Computed values

Crystal & Space group & Functional & Unit cell volume (hexagonal axes, 24 atoms) [Å³] \\
\hline
SrPb3S4 & R-3m & HSE06 & 645.4 \\